Simulation summary

| Compound | Space group | Method | Result | experiment |
|---|---|---|---|---|
| hexagonal BaCa<sub>2</sub>Bi<sub>3</sub> | #189 | rev-vdW-DF2 | calculated density 6.19 g/cc; formation energy ΔE<sub>cp</sub> relative to the most competing phases 62 meV/atom; density of states at the Fermi level 0.33 per eV per atom | - |
| tetragonal Rb<sub>13</sub>Fe<sub>17</sub>O<sub>32</sub> | #82 | r2SCAN+U | calculated density 4.11 g/cc; formation energy ΔE<sub>cp</sub> relative to the most competing phases 50 meV/atom | - |
| Ti3Mo3Re | Pnma | r²SCAN | calculated density 9.46 g/cc; formation energy ΔE<sub>cp</sub> relative to the most competing phases 52 meV/atom; cohesive energy E<sub>c</sub> 5.68 eV/atom; density of states at the Fermi level 1.13 per eV per atom | - |
| hexagonal magnesium telluride | #187 | r²SCAN | calculated density 4.55 g/cc; formation energy ΔE<sub>cp</sub> relative to the most competing phases 328 meV/atom; density of states at the Fermi level 0.21 per eV per atom | MgTe (wurtzite, P63mc): density = 3.85 g/cm³ |